Calculated properties

r2SCAN+U predicts that F6Fe2Sr (space group C2/m) has a theoretical band gap of 2.96 eV. HSE06 with spin–orbit coupling gives indium phosphide/In0.3125Ga0.6875As, coherently strained to (001)-oriented In0.4375Ga0.5625As a conduction band lineup (In0.3125Ga0.6875As measured from InP) of -0.252 eV, a valence band lineup (InP measured from In0.3125Ga0.6875As) of -0.460 eV, a theoretical band gap of InP of 1.396 eV and a theoretical band gap of In0.3125Ga0.6875As of 0.685 eV. DFT (r2SCAN) predicts that Zr8Al (space group I4/mmm) has a maximum ρλ over the transport axes of 16.9 ×10⁻¹⁶ Ω m². DFT (r2SCAN) gives Ni3Si4 (space group R-3m) an E_form of -0.37 eV/atom. DFT (r2SCAN) gives Al4C4Hf (space group P-3m1) a density of 5.29 g/cm^3, an energy relative to competing phases of 12 meV/atom, a cohesion energy of 6.09 eV/atom and a N(EF) of 0.12 per eV per atom. DFT (r2SCAN) gives Ti8CoNi3 (space group P4/mmm) an average Bader volume of Co of 17.8 Å3 and an average Bader volume of Ni of 17.7 Å3. DFT (r2SCAN) predicts that O6Pa2Y (space group Immm) has an E_form of -3.97 eV/atom. hybrid DFT (HSE06) predicts that Mg3Sc2Ru (space group P4/mmm) has a V/N of 21.2 Å³/atom.